Calculated properties

film of MAX-phase Ti2GaN (0001) on body-centered cubic W (111) / r2SCAN+rVV10 / work of separation 4.60 J/m² / shortest distance across 2.48 Å / contact potential 0.596 eV
C3H7O2N in P-1, triclinic / r2SCAN+rVV10 shifted to the HSE06 gap / refractive index at 589 nm (at 15° from c) 1.45 / refractive index at 589 nm (at 26° from b) 1.57 / refractive index at 589 nm (at 21° from a) 1.60
Sn2Sc2Y2N in I4/mmm, tetragonal / BEEF-vdW / volume 22.5 Å³ per atom
Ga2InPd2RuMg3 in Amm2, orthorhombic / rev-vdW-DF2 (remark: doubtful: it includes the strain energy of another functional's geometry) / energy of formation -0.43 eV per atom
indium titanate in Pnma, orthorhombic, Ni_In, 4c lattice site at (0.17, 0.25, 0.74) in reduced coordinates / r2SCAN with HSE06 band edges / transition level above valence band (+1/0) 1.41 eV / transition level below conduction band (+1/0) 2.28 eV / transition level above valence band (0/-1) 1.75 eV / transition level below conduction band (0/-1) 1.95 eV
AuAg2La2 in Amm2, orthorhombic / DFT (r2SCAN) / interband ε2 (3 eV) 7.1 / interband ε2 (5 eV) 6.6
Fm-3m CaS(100) on I-42d CuInSe2(101), fit 2 / r2SCAN+rVV10 with HSE06 band edges / valence offset (film less substrate) -0.647 eV / conduction offset (film less substrate) 2.01 eV
Al3Zn2Mg2Na3S10 in I-42d, tetragonal / DFT (r2SCAN) / bulk modulus 53 GPa
ZrFeCl6 in C2/c, monoclinic / hybrid DFT (HSE06) / calculated band gap 3.27 eV
C15H6F4INO in P21, monoclinic / r2SCAN+rVV10 / volume 11.4 Å³ per atom
MnCoGa in P-3m1 / DFT (r2SCAN) / shear modulus 64 GPa / Young's modulus 165 GPa
CeCr2Al20 in Fd-3m / DFT (r2SCAN) / mean on site force constant (Ce) 128 N/m / mean on site force constant (Cr) 181 N/m / mean on site force constant (Al) 107 N/m
Fe2Ir3 in I4/mmm, u: 6.6, j: 1.0, double counting: fixed, kelvin: 600 / r2SCAN+DMFT at 600 K with U = 6.6 eV, J = 1 eV and a fixed double counting / magnetic ions' share of the states at the poorer edge of the gap by DMFT, taken as 0 if there is no gap or a wide band sets it 0.00 %
KCrO2 in P63/mmc / r2SCAN+U / energy of formation -2.14 eV per atom
PuCe3Rb4S8 in R-3m, rhombohedral / r2SCAN+rVV10 / energy of formation -2.08 eV per atom
film of tetragonal MoSi2 (110) on monoclinic In6S7 (001) / r2SCAN+rVV10 / shortest distance across 2.31 Å / interface dipole -0.637 eV
Ga3Ag3SiSe8 in P-4, tetragonal / r2SCAN+rVV10 / shear modulus 16.3 GPa / Young's modulus 44.1 GPa / Poisson ratio 0.35 / density 5.34 g/cm³ / hydrostatic bulk modulus 50.2 GPa / universal anisotropy index 0.74
Bi3Sn3Au8 in C2/m, monoclinic / DFT (r2SCAN) / electrons per atom (filled shells, Au 5d) 9.7 / band centre from the Fermi level (filled shells, Au 5d) -4.71 eV / electrons per atom (filled shells, Sn 5s) 1.7 / band centre from the Fermi level (filled shells, Sn 5s) -7.07 eV / electrons per atom (filled shells, Sn 5p) 2.6 / band centre from the Fermi level (filled shells, Sn 5p) -3.47 eV
AlNaK2As2 in Ibam, orthorhombic / a fit to the RPA's screening (on r2SCAN's bands) / inverse range of the screening 1.10 Å⁻¹
Sc6SbAs3Se2 in C2, monoclinic / DFT (r2SCAN) / density 5.035 g/cm³ / mean distance to the nearest neighbour 2.719 Å / lattice constant a 6.784 Å / lattice constant b 11.78 Å / lattice constant c 6.777 Å / β of the conventional cell 109.4 °
SnGaY2 in P21/m, monoclinic / DFT (r2SCAN) / elastic constant (C11) 149 GPa / elastic constant (C12) 31.4 GPa / elastic constant (C13) 41.1 GPa / elastic constant (C22) 138 GPa / elastic constant (C23) 47.3 GPa / elastic constant (C33) 124 GPa
Zn4Ni15Sc in P4/mmm, tetragonal / r2SCAN + SOC / spin magnetisation 0.34 T
ZrAl2PbO6 in P-3m1, trigonal / HISS+SOC / calculated smallest direct gap 2.873 eV / hole mass (harmonic mean over directions) 1.599 m_e
Cu3Mg in I4/mmm, tetragonal / DFT (r2SCAN) / width of hyperbolic range 0.00 eV / mean interband ε2 from 800 to 2500 nm 15
MnBaF5 in P212121, orthorhombic / r2SCAN+U / rms displacement along one axis at 0 K (Ba) 0.040 Å / rms displacement along one axis at 0 K (Mn) 0.042 Å / rms displacement along one axis at 0 K (F) 0.067 Å
PbTlCaNa in F-43m, cubic / DFT (r2SCAN) / states at the Fermi level per eV per atom of its element (Ca 3d) 0.006 / states at the Fermi level per eV per atom of its element (Tl 6s) 0.007 / states at the Fermi level per eV per atom of its element (Tl 6p) 0.009 / states at the Fermi level per eV per atom of its element (Pb 6s) 0.002 / states at the Fermi level per eV per atom of its element (Pb 6p) 0.034
Ti4SnBiN2 in P-6m2 / DFT (r2SCAN) / states at the Fermi level 0.60 per eV per atom
TiNbC in P3m1 / DFT (r2SCAN) / mean Bader basin volume (Ti) 10.9 Å³ / mean Bader basin volume (Nb) 17.7 Å³ / mean Bader basin volume (C) 12.2 Å³
CdSb2 in P21/c, monoclinic / r2SCAN's bands fitted to HSE06's (with spin-orbit coupling) / band gap of the bands used, in HSE06 with spin-orbit coupling 0.61 eV
PtCa6O8 in Fm-3m, cubic / r2SCAN shifted to the HSE06 gap / refractive index at long wavelengths 1.91 / electronic permittivity 3.66 / refractive index at 589 nm 1.95 / Abbe number 31 / onset of direct absorption at 1 per μm 4.14 eV / calculated onset above band gap 0.55 eV
Ni4Fe in Immm, orthorhombic, under biaxial strain of +3% in the (100) plane, other dimensions fixed / DFT (r2SCAN) / lowest optical phonon at the zone centre (negative if imaginary) 113.9 cm⁻¹
MgH2P2O7 in C2/c / r2SCAN shifted to the HSE06 gap / refractive index at long wavelengths 1.57 / electronic permittivity 2.48 / refractive index at 589 nm 1.58 / birefringence at long wavelengths 0.070 / birefringence at 589 nm 0.072 / Abbe number 92